NiAl(110) on top of CaO(110) by r²SCAN+rVV10 (remark: this method failed a lab check: a work of adhesion's change between two substrates) → work of separation 1.62 J/m², work of adhesion (at most twice the metal's surface energy) 1.62 J/m², contact angle 101 degrees
P63/mmc Tc(0001) on Fm-3m Al(111) by r²SCAN+rVV10 → work of separation 4.93 J/m², shortest distance across 2.66 Å, contact potential 0.561 eV
NbN(10$\bar{1}$0) [P$\bar{6}$m2]/CoF$_{2}$(110) [P4$_{2}$/mnm] junction by r²SCAN+rVV10 (remark: this method failed a lab check: work of separation) → work of separation 1.14 J/m²
SrF$_{2}$(110) [Fm$\bar{3}$m]/CuInS$_{2}$(110) [I$\bar{4}$2d] junction by r²SCAN+rVV10 → work of separation 0.719 J/m², shortest distance across 2.14 Å, interface dipole -2.14 eV
FeCo(110) [Pm$\bar{3}$m]/SrH$_{2}$(100) [Pnma] junction by r²SCAN+rVV10 (remark: this method failed a lab check: work of separation) → work of separation 1.73 J/m²
C(100) [Fd$\bar{3}$m]/PtS(101) [P4$_{2}$/mmc] junction by r²SCAN+rVV10 → work of separation 2.41 J/m², shortest distance across 1.81 Å, interface dipole -0.16 eV
AgScSe$_{2}$(10$\bar{1}$0) [P$\bar{3}$m1]/Sb$_{2}$Te$_{3}$(0001) [R$\bar{3}$m] junction by r²SCAN+rVV10 → work of separation 0.31 J/m², shortest distance across 2.91 Å, interface dipole 0.68 eV
YSi$_{2}$(001) [I4$_{1}$/amd]/LaSF(001) [P4/nmm] junction by r²SCAN+rVV10 (remark: this method failed a lab check: work of separation) → work of separation 0.97 J/m²
SrNb$_{4}$O$_{6}$(001) [P4/mmm]/CuCrO$_{2}$(1$\bar{1}$02) [R$\bar{3}$m] junction by r²SCAN+rVV10 (remark: this method failed a lab check: work of separation) → work of separation 1.59 J/m²
NbIr(101) [P4/mmm]/TiAlN$_{2}$(001) [P4/mmm] [rock salt (100)] junction by r²SCAN+rVV10 → work of separation 3.62 J/m², shortest distance across 2.33 Å, contact potential 2.71 eV
LaSn$_{3}$(110) [Pm$\bar{3}$m]/CdTe(110) [F$\bar{4}$3m] junction by r²SCAN+rVV10 (remark: this method failed a lab check: work of separation) → work of separation 1.08 J/m²
SrZnO$_{2}$(001) [Pnma]/BiO$_{2}$(100) [C2/c] junction by r²SCAN+rVV10 → work of separation 1.01 J/m², shortest distance across 2.13 Å, interface dipole 1.19 eV